{"formula": "LiCu2Zn3", "sg": "P-3m1, #164", "xc": "PET-OMAD, quasi-harmonic to first order, on a structure that the potential relaxed and DFT didn't", "mean linear thermal expansion at 300 K by a learned potential [10⁻⁶/K]": 22.3, "thermal expansion along a at 300 K by a learned potential [10⁻⁶/K]": 23.4, "thermal expansion along b at 300 K by a learned potential [10⁻⁶/K]": 23.4, "thermal expansion along c at 300 K by a learned potential [10⁻⁶/K]": 20.1}
{"formula": "LiFe2Co2P12", "sg": "C2/m, #12", "xc": "a learned potential, quasi-harmonic to first order, on a structure that the potential relaxed and DFT didn't", "mean linear thermal expansion at 300 K by a learned potential [10⁻⁶/K]": 8.0, "mean linear thermal expansion from 300 to 1000 K by a learned potential [10⁻⁶/K]": 9.1, "mean Grüneisen parameter at 300 K by a learned potential": 1.43, "thermal pressure coefficient at 300 K by a learned potential [MPa/K]": 3.59}